First-principles data

BaLaNi₁₀ (Pmmm); r2SCAN; 5d-projected local density of states at the Fermi level per eV per barium atom: 0.18; 5d-projected local density of states at the Fermi level per eV per lanthanum atom: 0.21; 4f-projected local density of states at the Fermi level per eV per lanthanum atom: 0.043; 3d-projected local density of states at the Fermi level per eV per nickel atom: 0.69
YMgIrPd (F4̄3m); r2SCAN; 4d-projected local density of states at the Fermi level per eV per yttrium atom: 0.29; 5d-projected local density of states at the Fermi level per eV per iridium atom: 0.21; 4d-projected local density of states at the Fermi level per eV per palladium atom: 0.14
Y₃IrZn₃ (C2/m); r2SCAN; 4d-projected local density of states at the Fermi level per eV per yttrium atom: 1.14; 5d-projected local density of states at the Fermi level per eV per iridium atom: 0.27; 3d-projected local density of states at the Fermi level per eV per zinc atom: 0.013
Sr₉Pb₃N₂ (P3̄m1); r2SCAN; 4d-projected local density of states at the Fermi level per eV per strontium atom: 0.30; 6s-projected local density of states at the Fermi level per eV per lead atom: 0.004; 6p-projected local density of states at the Fermi level per eV per lead atom: 1.10; 2p-projected local density of states at the Fermi level per eV per nitrogen atom: 0.081
Zr₂Ag (I4/mmm); r2SCAN; 4d-projected local density of states at the Fermi level per eV per zirconium atom: 0.53; 4d-projected local density of states at the Fermi level per eV per silver atom: 0.036
Y₂TiPt₄Al₃ (P4̄m2); r2SCAN; 4d-projected local density of states at the Fermi level per eV per yttrium atom: 0.82; 3d-projected local density of states at the Fermi level per eV per titanium atom: 1.28; 5d-projected local density of states at the Fermi level per eV per platinum atom: 0.30; 3p-projected local density of states at the Fermi level per eV per aluminum atom: 0.47
FePd₂Au (P4/mmm); r2SCAN; 3d-projected local density of states at the Fermi level per eV per iron atom: 0.73; 4d-projected local density of states at the Fermi level per eV per palladium atom: 0.13; 5d-projected local density of states at the Fermi level per eV per gold atom: 0.035
WMnIr2 (I4/mmm); r2SCAN; 5d-projected local density of states at the Fermi level per eV per tungsten atom: 0.62; 3d-projected local density of states at the Fermi level per eV per manganese atom: 0.64; 5d-projected local density of states at the Fermi level per eV per iridium atom: 0.53